Formula	Space group	Method	Remark	Total spin moment [μB per formula unit]
SrCa2ONF	Pnma, no. 62	HSE06	-	0.00
NiFe	P2/m	HSE06	another spin order may be lower	3.70
TiMo3N4	Pm-3m, no. 221	r2SCAN	-	0.51
RuPt7	Fm-3m, no. 225	LDA	-	0.00
TiMoGaC	P-3m1, no. 164	r2SCAN	-	0.00
GaV2O4	P2/c, no. 13	r²SCAN+U	-	0.00
Y3GeC	Pnma, no. 62	r2SCAN	-	0.9
SrAl4SnTe8	C2, no. 5	PBE0	-	0.00
Y15CuTi15MoO56	C2	r2SCAN	-	0.00
MnCl3	C2/c, no. 15	r²SCAN+rVV10	-	4.0
KRh2Sn	P63/mmc, no. 194	r2SCAN	-	0.00
RbGdPdO3	C2/m, no. 12	r2SCAN	the magnetic order is undecided	7.00